Simulation summary

tetragonal Li₄SrIn₈ in I4/mmm, #139; r2SCAN meta-GGA; ρλ product along the least favorable axis 21.5 ×10⁻¹⁶ Ω m²
triclinic RbTl₂ZrI₈ in P-1, #2; r2SCAN+rVV10; unscreened plasma frequency 2.07 eV; Fermi-surface rms average of vF 12.5 ×10⁵ m/s; ρ0 × λ 142 ×10⁻¹⁶ Ω m²; ħω_p,min 0.03 eV; plasma frequency along the direction where it is highest 3.59 eV; figure of merit ρλ along the optimal transport axis 47.3 ×10⁻¹⁶ Ω m²
rhombohedral gallium nitride in R3m, #160, (0001) in-plane biaxial strain of +1.6%; GGA-PBEsol; static dielectric constant κ 11.0 [experiment: unstrained GaN (P63mc): static permittivity 9 (300 K)]
Cs3Sc2As3 in P21/m; r2SCAN+rVV10; electron effective mass mn* (density of states) 2.7 m_e; effective density of states for electrons at room temperature 1.1e+20 cm⁻³; CB1–CB2 separation 0.51 eV; mh* 0.80 m_e; mdh* 0.79 m_e; effective valence band density of states (300 K) 1.8e+19 cm⁻³
LaMgPtAu in R3m; r2SCAN meta-GGA; distance between the nearest magnesium and platinum atoms 2.71 Å; distance between the nearest magnesium and gold atoms 2.78 Å; distance between the nearest lanthanum and gold atoms 3.14 Å
orthorhombic SrZnAl in Pnma, #62; r2SCAN meta-GGA; real dielectric function ε1(633 nm) -1.5; ε2 at 633 nm 28
orthorhombic CaMnOSe in Pca2₁, #29; r2SCAN meta-GGA; Vzz(Ca) -2.19 ×10²¹ V/m²; Ca quadrupolar asymmetry parameter ηQ 0.54; Ca quadrupolar coupling magnitude 2.16 MHz; highest ν_NQR(Ca) 0.448 MHz; Vzz(Mn) 7.42 ×10²¹ V/m²; Mn quadrupolar asymmetry parameter ηQ 0.28
monoclinic CaMg₂Ga₂N₄ in Cm, #8, negative charge carriers (e⁻); r2SCAN + SOC; absolute Seebeck coefficient S(T = 600 K) at doping level N = 1e+18 cm⁻³ -393 μV K⁻¹; absolute Seebeck coefficient S(T = 600 K) at doping level N = 1e+19 cm⁻³ -204 μV K⁻¹; absolute Seebeck coefficient S(T = 600 K) at doping level N = 1e+20 cm⁻³ -68 μV K⁻¹
C4H8AgFN8 in P-1; r2SCAN+rVV10; electron effective mass mn* (density of states) 3.0 m_e; effective density of states for electrons at room temperature 1.3e+20 cm⁻³; CB1–CB2 separation 0.31 eV; mh* 4.1 m_e; mdh* 3.8 m_e; effective valence band density of states (300 K) 1.9e+20 cm⁻³
Rb3(B12H12)At in R-3m; HSE06 hybrid DFT; calculated Eg 5.25 eV
monoclinic Li₄FeTeO₆ in C2, #5; r2SCAN+U; absolute local spin moment on Fe including SOC 3.45 μ_B; net spin moment with SOC 4.00 μB per formula unit
η-MgZn2 in P63/mmc; r2SCAN meta-GGA; Mg root mean square displacement (1D RMSD) at 0 K 0.062 Å; Zn root mean square displacement (1D RMSD) at 0 K 0.047 Å
trirutile-type magnesium tantalate, point defect Va_O, Wyckoff position 8j (0.3, 0.3, 0.32), chemical potential limit giving the lowest defect formation energy; r2SCAN with HSE06 band edges (remark: further charges may be stable); formation energy ΔEf with the Fermi level at the center of the bandgap -0.69 eV
rhombohedral YCu₃Te₃ in R-3, #148; r2SCAN meta-GGA; Vzz(Y) 0.60 ×10²¹ V/m²; Y quadrupolar asymmetry parameter ηQ 0.00; Vzz(Cu) 1.35 ×10²¹ V/m²; Cu quadrupolar asymmetry parameter ηQ 0.94; Cu quadrupolar coupling magnitude 7.18 MHz; highest ν_NQR(Cu) 4.09 MHz
rhombohedral Zr₃NbSe₈ in R-3m, #166; r2SCAN+DMFT at 600 K with a fixed double counting; share of the density of states projected onto magnetic ions at the poorer gap edge in dynamical mean-field theory (0 if there is no gap or a wide band sets it) 0.00 %
tetragonal LaIrSiH in P4/nmm, #129; r2SCAN meta-GGA; Vzz(La) -2.43 ×10²¹ V/m²; La quadrupolar asymmetry parameter ηQ 0.00; La quadrupolar coupling magnitude 12.1 MHz; highest ν_NQR(La) 2.59 MHz
triclinic ScSeS(010) slab in P-1, #2; r2SCAN+rVV10; surface energy 0.47 J m⁻²
monoclinic KYMgS₃ in P2₁/m, #11; r2SCAN+rVV10 shifted to the HSE06 gap; refractive index in the long-wavelength limit 2.03; ε∞ 4.11; n at 589 nm 2.10; zero-frequency electronic birefringence Δn(0) 0.094; birefringence at 589 nm 0.111; Vd 19
Co3Pd2 in P4/mmm, on the lattice of Co3Ni2; r2SCAN meta-GGA; mean distance to the closest neighbouring atom 2.415 Å; mean bond length between the Pd site and its 12 nearest neighbours 2.498 Å
monoclinic Ta₄Nb₃Au₂ in C2/m, #12; r2SCAN meta-GGA; B0 196 GPa
monoclinic La₄SnPTe₂ in P2/m, #10; HSE06 hybrid DFT (remark: without LO-TO splitting); maximum zone-center phonon frequency (no LO-TO splitting) 218 cm⁻¹
B2 zirconium cobalt in Pm-3m, #221; r2SCAN meta-GGA; vibrational Helmholtz free energy at 50 K 30 meV per atom; vibrational Helmholtz free energy at 100 K 27 meV per atom; vibrational Helmholtz free energy at 200 K 9 meV per atom; vibrational Helmholtz free energy at 298 K -20 meV per atom; vibrational Helmholtz free energy at 600 K -151 meV per atom; vibrational Helmholtz free energy at 1000 K -386 meV per atom
MgHgSe2 in P3m1; r2SCAN+rVV10; hole effective mass mh* in the (001) plane 1.8 m_e; c-axis hole effective mass 1.4 m_e
monoclinic erbium chloride in C2/m, #12; r2SCAN+rVV10; specific heat cv at 298 K 0.343 kJ/(kg K)
cubic Mg₂RhPd in Fm-3m, #225; r2SCAN meta-GGA; L* 81; colour parameter a* 0.00; b* (CIELAB color) 5; chroma C* 5
W2Ag2CuAl3 in P4mm; OFR2 (remark: doubtful: the average over energy may be far from the value at the Fermi level itself, and can even change the other way); electronic DOS in a window of about ±0.4 eV centered on the Fermi energy 0.594 states/eV per atom
HfO₂(001) (Pbca) with a BaSe(100) (Fm-3m) overlayer; r2SCAN+rVV10 with HSE06 band edges; valence band offset (BaSe relative to HfO₂) 2.57 eV; conduction band offset (BaSe relative to HfO₂) -0.767 eV
rhombohedral Sr₂CaPt₉ in R-3m, #166; r2SCAN meta-GGA; unscreened plasma frequency 3.33 eV; Fermi-surface rms average of vF 3.79 ×10⁵ m/s; ρ0 × λ 19.0 ×10⁻¹⁶ Ω m²; ħω_p,min 2.27 eV; plasma frequency along the direction where it is highest 3.74 eV; figure of merit ρλ along the optimal transport axis 15.5 ×10⁻¹⁶ Ω m²
2H-WSe2 in P63/mmc, +4.5% shear strain between [1-100] and [11-20]; DD-RSH-CAM+SOC; calculated Eg 1.40 eV [experiment: unstrained WSe2 (P63/mmc): band gap 1.2 eV (indirect)]
orthorhombic zinc orthoarsenite in Pbam, #55; r2SCAN meta-GGA; CBM effective mass 1.60 m_e
trigonal Y₃PtAg₂ in P-3m1, #164; r2SCAN meta-GGA; wavelength of the reflectance dip 410 nm; reflectance at the dip 23 %
orthorhombic Sr₂PtRhN₂ in Pmmm, #47; r2SCAN meta-GGA; ħω_p (intraband, unscreened) 5.02 eV; lowest of the three principal unscreened plasma energies 1.15 eV; energy of the lowest-lying plasmon 11.45 eV; Q_LSP (−ε′/ε″) at 633 nm 0.08; absorptance averaged over the solar spectrum in the opaque limit 46 %; daylight transmission at 10 nm thickness 61 %